Computed values

formula  space group  functional  remark  frequency of the highest phonon mode [1/cm]
Ga1 In1 Mn1 S4  R3m  r²SCAN+rVV10  may be too low, without LO-TO splitting  384